Compound & Space group & Method & Remark & Magnetic moment [μB/formula unit] \\
\hline
CoPt2Ni2 & I4mm & HSE06 hybrid DFT & another spin order may be lower & 4.96 \\